{"formula": "RbBaZnF₆", "sg": "Imma", "xc": "r2SCAN", "cell volume V [Å³]": 649.8, "number of formula units Z": 4, "volume per atom [Å³]": 18.05}
{"formula": "H₆SeSBr₂", "sg": "R3m", "xc": "MACE-MPA-0+D3(BJ) (machine-learned potential)", "cell volume V (hexagonal axes, Z = 3) [Å³]": 513.3, "volume per atom [Å³]": 17.11}
{"formula": "NaCaPuBr₆", "sg": "P3̄1c", "xc": "r2SCAN+rVV10", "cell volume V (18 atoms) [Å³]": 588.6}
{"formula": "ScAgCuZn", "sg": "F4̄3m", "xc": "HSEsol", "cell volume V (16 atoms) [Å³]": 253.5}
{"formula": "ScZrFeCo", "sg": "P4mm", "xc": "r2SCAN", "cell volume V (Z = 1) [Å³]": 61.55}
{"formula": "Mg₄RhNi", "sg": "P4/mmm", "xc": "LDA", "cell volume V [Å³]": 96.22, "number of formula units Z": 1}
{"formula": "Y₂Ni₃PtSi₄", "sg": "P4̄m2", "xc": "r2SCAN", "cell volume V (Z = 1) [Å³]": 151.7}
{"formula": "Ti₂CN", "sg": "Cm", "xc": "PET-OMat-S (machine-learned potential)", "cell volume V (24 atoms) [Å³]": 237.5}
{"formula": "CdGaSbTe", "sg": "R3m", "xc": "r2SCAN+rVV10", "cell volume V (hexagonal axes, 12 atoms) [Å³]": 376.0}
{"formula": "Be₂Ge₂BiSb₃", "sg": "C2", "xc": "PBEsol", "cell volume V [Å³]": 409.1, "number of atoms in the cell": 16}
{"formula": "α-quartz SiO₂", "xc": "PBEsol", "cell volume V (9 atoms) [Å³]": 116.1}
{"formula": "WSi₈As₇S₈", "sg": "P1", "xc": "r2SCAN+rVV10", "cell volume V (24 atoms) [Å³]": 527.3}
{"formula": "tetragonal BiFeO₃", "xc": "rev-vdW-DF2", "cell volume V (5 atoms) [Å³]": 65.53}
{"formula": "V₇₂Ge₂₃AsN₂₄", "sg": "Fmm2", "xc": "r2SCAN", "cell volume V (Z = 4) [Å³]": 5654}
{"formula": "MgNiZrO4", "sg": "P2/c", "xc": "r2SCAN+U", "cell volume V [Å³]": 157.2, "number of atoms in the cell": 14}
{"formula": "YSc2MgZn4", "sg": "R-3m", "xc": "r2SCAN", "cell volume V (hexagonal axes, Z = 3) [Å³]": 462.2}
{"formula": "Ac₂RhBr", "sg": "R3̄m", "xc": "r2SCAN+rVV10", "cell volume V (hexagonal axes, Z = 3) [Å³]": 393.1}
{"formula": "LiVN2", "sg": "Pna21", "xc": "r2SCAN", "cell volume V (Z = 4) [Å³]": 179.0}
{"formula": "Ni₄Au₂Si₇", "sg": "P4̄m2", "xc": "r2SCAN", "cell volume V (13 atoms) [Å³]": 185.2}
{"formula": "NaInAs", "sg": "P1̄", "xc": "r2SCAN", "cell volume V (6 atoms) [Å³]": 161.7}
{"formula": "W₂Cu₅Pt₇Pd₂", "sg": "I4̄2m", "xc": "PET-OMat-S (machine-learned potential)", "cell volume V (32 atoms) [Å³]": 464.7}
{"formula": "In3Ga2AlAs6", "sg": "P3m1", "xc": "PET-MAD-S 1.6 (machine-learned potential)", "cell volume V [Å³]": 307.5, "number of formula units Z": 1}
{"formula": "Ta₂VW₃", "sg": "Cmmm", "xc": "PBEsol", "cell volume V [Å³]": 189.8, "number of formula units Z": 2}
{"formula": "AlTe", "sg": "P6₃/mmc", "xc": "vdW-DF3-opt2", "cell volume V (Z = 4) [Å³]": 248.8}